Task: estimate the PBEsol result for Ir substituting for Zr in ZrO2 in P42/nmc (1 in 16).
Answer: computed occupied-unoccupied gap 0.424 eV

Q: What does r2SCAN give for Sr2Zn5Ga in Cmcm, No. 63?
A: The formation enthalpy is -0.28 eV/atom.